We ran r2SCAN on ThIn3 in Pm-3m and found that its absorptive part of the interband relative permittivity at 0.5 eV is 58, its absorptive part of the interband relative permittivity at 0.75 eV is 48, its absorptive part of the interband relative permittivity at 1 eV is 35, its absorptive part of the interband relative permittivity at 1.25 eV is 29, its absorptive part of the interband relative permittivity at 1.5 eV is 23 and its absorptive part of the interband relative permittivity at 2 eV is 22.
We ran DD-RSH-CAM on BaErAgS3 in C2/m (remark: 4f levels left out) and found that its computed E_g is 2.35 eV.
When hydrogen in an interstitial position in ordered Hf0.5Ti0.5O2 in I4_1/a is calculated with r2SCAN with HSE06 band edges, the ZPL (h⁺ capture at q = 0) is 3.88 eV, the reorganisation energy λ for hole capture by a centre of charge 0 is 0.81 eV, the ⟨ħω⟩ (h⁺ capture, initial q = 0) is 81 meV, the lower bound on the Huang–Rhys factor S for hole capture in charge state 0 is 10.0, the classical barrier ΔE_b for non-radiative hole capture in the 0 charge state is 2.91 eV and the peak emission energy E_em for hole capture at charge 0 (if radiative) is 3.07 eV.
When PtAgAuZn in P4mm is calculated with r2SCAN, the absorption cross section per unit volume of a small sphere in water from 400 to 700 nm is 24 μm²/μm³ and the absorption cross section per unit volume of a small sphere in water from 700 to 1350 nm is 3.3 μm²/μm³.